HSE gives the (100) surface of CsCu5Se3 (Pmma) (5.0 Å film) a surface EA of 3.25 eV. r2SCAN+rVV10 shifted to the HSE06 gap predicts that rhombohedral KBa₃NpS₆ (R-3c, #167) has a computed absorption onset energy minus bandgap of 0.02 eV, a photon energy at which the direct absorption coefficient reaches 10 μm⁻¹ of 2.56 eV, an α at 589 nm (direct transitions only) of 0.70 per μm and a photovoltaic efficiency limit of a 0.5 μm film from direct optical transitions of 20.9 %. HSE gives tetragonal GaGe₂Si₄As (I-4, #82) a computed electronic band gap of 0.76 eV. r²SCAN predicts that tetragonal BaY₄Ag₅ (P4/mmm, #123) has a computed electronic band gap of 0.00 eV.